lead mercury selenide (PbHgSe2) (P-6m2) by optB88-vdW -> conventional cell volume 283.2 Å³, number of formula units Z 2
lanthanum lutetium oxide (Imma) by SevenNet-0 (machine-learned potential) -> conventional cell volume 297.2 Å³, number of atoms in the cell 20, volume per atom 14.86 Å³